compound & space group & theory & nearest-neighbour Fe–P distance [Å] & nearest-neighbour Zr–P distance [Å] \\
\hline
Fe5P4Zr3 & Pm & DFT-r2SCAN & 2.21 & 2.63 \\